Calculated properties

Formula & Symmetry & Method & Result \\
\hline
Zr$_{8}$Ir$_{5}$RhFe$_{2}$ & Cm & PET-OMat-S (machine-learned potential) & unit-cell volume (Z = 2) 577.2 Å³ \\
Ca$_{7}$Bi$_{3}$O$_{2}$ & I4/mmm & DFT (r2SCAN) & unit-cell volume (Z = 2) 604.5 Å³; volume per atom 25.19 Å³ \\
Mn$_{4}$Ir$_{3}$Ga & I-4m2 & DFT (r2SCAN) & unit-cell volume 222.4 Å³; number of formula units Z 2; volume per atom 13.90 Å³ \\
CeCoAl$_{4}$ & Cmcm & DFT-PBEsol & unit-cell volume 410.7 Å³; number of formula units Z 4 \\